TlPbVCl6 (P312)
functional: r²SCAN+U+rVV10
effective valence band density of states (300 K): 1.5e+20 cm⁻³
spacing between the uppermost valence band and the next one of like spin: 0.10 eV
energy spacing ΔE between the α- and β-spin valence-band tops: 0.55 eV

Pd2AuAs (Cmcm)
functional: DFT-r2SCAN
N(EF) including spin-orbit coupling: 0.28 per eV per atom

YMnGe (Pnma)
functional: DFT-r2SCAN
ε2^inter(0.5 eV): 33
ε2^inter(0.75 eV): 25
ε2^inter(1 eV): 24
ε2^inter(1.25 eV): 21
ε2^inter(1.5 eV): 19
ε2^inter(2 eV): 18

SrSnB2S6 (R-3)
functional: DFT-r2SCAN
EFG tensor eigenvalue Vzz for B: 2.43 ×10²¹ V/m²
electric field gradient asymmetry η at the boron nucleus: 0.00
unsigned quadrupole coupling constant (QCC) of B: 2.39 MHz
highest pure quadrupole resonance frequency of boron: 1.19 MHz
EFG tensor eigenvalue Vzz for S: -10.5 ×10²¹ V/m²
electric field gradient asymmetry η at the sulfur nucleus: 0.89

AgZnPO4 (P2_1/c), interstitial O (O_{i})
functional: DFT-HSE06
charge-state transition level (+/0) referenced to the VBM: 0.72 eV
charge-state transition level (+/0) under the CBM: 2.87 eV
charge-state transition level (0/-) referenced to the VBM: 1.76 eV
charge-state transition level (0/-) under the CBM: 1.83 eV
charge-state transition level (-/2-) referenced to the VBM: 2.88 eV
charge-state transition level (-/2-) under the CBM: 0.71 eV

NbPd2Al (P4/mmm), P = 4 GPa
functional: HISS
lowest zone-centre optic mode frequency (negative when imaginary): 122.4 1/cm

LiCl·H2O (Cmcm), vacant H site (Vac_{H})
functional: r²SCAN with HSE06 band edges
zero-phonon line for electron capture in charge state 0: 5.14 eV
dFC (electron capture, initial charge state 0): 2.23 eV
⟨ħω⟩ (e⁻ capture, initial q = 0): 60 meV
classical energy barrier to non-radiative electron capture by the defect in charge state 0: 0.95 eV
free-to-bound emission peak (radiative electron capture, initial q = 0): 2.91 eV
emission linewidth at 300 K for electron capture by the 0 charge state: 0.95 eV

MgZn2BeO4 (I-42m)
functional: DFT-r2SCAN
remark: without LO-TO splitting
highest Γ-point phonon frequency: 655 1/cm

Ag3VSe3S(02-21) slab (R3m), top layer V, then S, from the bulk band edges
functional: r²SCAN+rVV10
CBM depth below vacuum: 4.15 eV

Pb2ScBiO6 (Fm-3m), in the Ba2ScBiO6 lattice
functional: DFT-HSE06
remark: doubtful
harmonic average of the effective mass of holes over crystal directions: 1.519 m₀

BaNbVO6 (P3)
functional: DFT-r2SCAN
remark: signs depend on the cell's orientation
clamped-ion electro-optic coefficient r51: 0.67 pm/V
clamped-ion electro-optic coefficient r11: -0.83 pm/V
clamped-ion electro-optic coefficient r22: 0.63 pm/V
clamped-ion electro-optic coefficient r13: 0.46 pm/V
clamped-ion electro-optic coefficient r41: 0.00 pm/V
clamped-ion electro-optic coefficient r33: -1.05 pm/V

ordered RbK0.5Li0.5Te (Ibam)
functional: r²SCAN+rVV10
effective hole mass along the crystallographic c axis: 1.1 m₀
hole eff. mass (a direction): 18 m₀
b-axis hole effective mass: 38 m₀

NaC4N3 (P-1)
functional: DFT-r2SCAN
r2SCAN gap without SOC: 3.98 eV

C5H9NO6S (P-1), uniaxial strain ∥ [001]: -1.5%
functional: r²SCAN+D3(BJ)
remark: doubtful
harmonic average of the effective mass of holes over crystal directions: 4.503 m₀

K2Sc2As2O (I4/mmm), neutral interstitial As (As_{i}), 35-atom supercell, elemental reference states
functional: DFT-PBEsol
defect formation enthalpy ΔHf: 1.84 eV

Ag2ReCl6 (R-3)
functional: r²SCAN+rVV10
paramagnetic Curie temperature θp: -123 K